First-principles data

When ZnInGaSe4 in #82 (gap: own, wavelength: 589, thickness: 500) is calculated with r2SCAN with independent particles and r2SCANh's gap, the spread of the onset of absorption between polarisations is 0.07 eV, the absorption coefficient at 589 nm is 0.00 per μm, the limiting solar efficiency of a film 500 nm thick is 15.7 % and the electronic permittivity by independent particles is 6.59.

We ran r2SCAN+rVV10 with independent particles and HSE06's gap on orthorhombic InS in Pnnm and found that its spread of the onset of absorption between polarisations is 0.33 eV, its electronic permittivity by independent particles is 8.14, its limiting solar efficiency of a film 500 nm thick is 9.7 % and its absorption coefficient at 589 nm is 0.00 per μm.